* MgCdHgZnSe4 [Pm, monoclinic]: DFT-PBEsol hole eff. mass (directional harmonic avg.) 0.177 m₀, isotropic shear modulus μ (Hill approximation) 17.19 GPa, Young's modulus E in the Hill approximation 46.56 GPa, isotropic Poisson ratio (VRH) 0.354, longitudinal wave velocity of the polycrystalline aggregate 3.659 km/s
* C10H15N3O8 [P1, triclinic]: r2SCAN+D3(BJ) (remark: doubtful) hole eff. mass (directional harmonic avg.) 3.334 m₀
* Sc3Ga2Al2N7 [R3m]: r2SCAN+SOC hole eff. mass (directional harmonic avg.) 0.616 m₀
* ScGaAl2N4 [Pmm2]: DFT-PBEsol (remark: doubtful) hole eff. mass (directional harmonic avg.) 0.904 m₀
* Li2LaYS4 [I-4m2, tetragonal]: DFT-PBEsol hole eff. mass (directional harmonic avg.) 1.061 m₀
* Be2SnSiPAs3 [P1, triclinic]: N12 hole eff. mass (directional harmonic avg.) 0.224 m₀
* Zn3Cd2S4Se [P1, triclinic]: BEEF-vdW hole eff. mass (directional harmonic avg.) 0.331 m₀
* SrSnOSe2 [P212121]: DFT-r2SCAN hole eff. mass (directional harmonic avg.) 0.759 m₀
* C32H34N2O2Te2 [P-1, triclinic]: rVV10 hole eff. mass (directional harmonic avg.) 2.654 m₀, isotropic shear modulus μ (Hill approximation) 4.67 GPa, Young's modulus E in the Hill approximation 12.41 GPa, isotropic Poisson ratio (VRH) 0.328
* C6H16O4P2 [P-1, triclinic], at 4 GPa: HSE06+D3 (remark: doubtful) hole eff. mass (directional harmonic avg.) 1.279 m₀
* MnLi2SiTe4 [I-42m, tetragonal]: DFT-PBEsol (remark: doubtful) hole eff. mass (directional harmonic avg.) 0.379 m₀
* CsRbAg2Cd2Se4 [P-4m2], 1 + 1 superlattice: DFT-PBEsol hole eff. mass (directional harmonic avg.) 1.014 m₀
* Pb6S3SeTe2 [C2/m, monoclinic]: WC (remark: doubtful) hole eff. mass (directional harmonic avg.) 0.120 m₀
* K2SnTeO6 [R3, rhombohedral]: DFT-r2SCAN (remark: doubtful) hole eff. mass (directional harmonic avg.) 6.171 m₀
* Co4As4SeS3 [R3]: DFT-r2SCAN hole eff. mass (directional harmonic avg.) 0.467 m₀, frequency of the highest optical mode at Γ in the computed cell 389.1 cm-1
* MgGa2SeS2Te [P1, triclinic]: DFT (LDA) hole eff. mass (directional harmonic avg.) 0.326 m₀, energy relative to the composition-weighted average of MgGa2Se3Te and MgGa2S3Te in their P1 forms 0.471 meV per atom